Simulation summary

PET-OMAD-S (machine-learned potential) gives Mg2ZnTe3 (I-4m2) (remark: without LO-TO splitting) a highest optical phonon frequency at Γ of 288 cm⁻¹.